Calculated properties

monoclinic MgPbSnTe$_3$ [C2/m, monoclinic], C2 order with 57% unlike pairs; M11 (remark: doubtful: a label or description may not fit the structure that was computed); optical absorption threshold at 10 per micron: 5.273 eV; reflectance (589 nm): 25.27 %; refractive index at 589 nm: 3.022; extinction coefficient κ (λ = 589 nm): 0.000; refractive index at 193 nm: 4.727; extinction coefficient κ (λ = 193 nm): 2.905
YLuH2O2S2 [Pm]; SCAN; optical absorption threshold at 10 per micron: 4.019 eV; reflectance (589 nm): 15.73 %; refractive index at 589 nm: 2.315; extinction coefficient κ (λ = 589 nm): 0.000; refractive index at 193 nm: 2.225; extinction coefficient κ (λ = 193 nm): 1.315
cubic AlCs$_2$H$_6$Li [Fm$\bar{3}$m, cubic]; LAK; optical absorption threshold at 10 per micron: 4.798 eV; reflectance (589 nm): 10.19 %; refractive index at 589 nm: 1.938; extinction coefficient κ (λ = 589 nm): 0.000; refractive index at 193 nm: 1.909; extinction coefficient κ (λ = 193 nm): 1.649
YBi3Mo4N12 [C2]; r²SCAN; optical absorption threshold at 10 per micron: 2.082 eV; reflectance (589 nm): 35.55 %; refractive index at 589 nm: 3.886; extinction coefficient κ (λ = 589 nm): 0.494; refractive index at 193 nm: 2.073; extinction coefficient κ (λ = 193 nm): 2.087
Rb4NaLiB2P4 [Cm], on the lattice of K4NaLiB2P4; DD-RSH-CAM; optical absorption threshold at 10 per micron: 3.519 eV; reflectance (589 nm): 15.34 %; refractive index at 589 nm: 2.287; extinction coefficient κ (λ = 589 nm): 0.000; refractive index at 193 nm: 1.972; extinction coefficient κ (λ = 193 nm): 1.070